## Hg3SnTe2F6 [C2/m]
r2SCAN+rVV10 shifted to the HSE06 gap results
principal refractive index at 589 nm (32° from a): 2.31
nb(589 nm): 2.53
index of refraction at 589 nm for light polarized 43° from the c-axis: 2.64